First-principles data

wurtzite AlN (space group P6₃mc) was studied in MACE-MPA-0+D3(BJ) (machine-learned potential), where its unit cell volume (4 atoms) equals 41.68 Å³ and its volume per atom equals 10.42 Å³.
Bi4SSe3I4 (space group Pm) was studied in PBE+D3(BJ), where its unit cell volume equals 377.1 Å³ and its number of formula units Z equals 1.
Within r2SCAN+rVV10, Hf3Te5Se (space group R3) is found to have a cell volume (hexagonal axes) of 812.5 Å³ and a number of formula units Z of 3.
Within HSE06+D3, Pb₂VO₂(SeO₃)₂Cl (space group P2₁) is found to have a unit cell volume (28 atoms) of 429.5 Å³.
Within vdW-DF3-opt2, BaPtO₃ (space group Pm3̄m) is found to have a unit cell volume of 68.00 Å³ and a number of formula units Z of 1.
Within r²SCAN, PrNi₁₂B₆ (space group Cmc2₁) is found to have a unit-cell volume of 766.8 Å³ and a number of atoms in the cell of 76.
AgCu2GaO4 (space group I-42m) was studied in HISS, where its volume of the unit cell equals 185.3 Å³, its number of formula units Z equals 2 and its volume per atom equals 11.58 Å³.
Within r2SCAN+U, Mn₃SiO₄F₂ (space group Pnma) is found to have a unit-cell volume of 483.2 Å³ and a number of atoms in the cell of 40.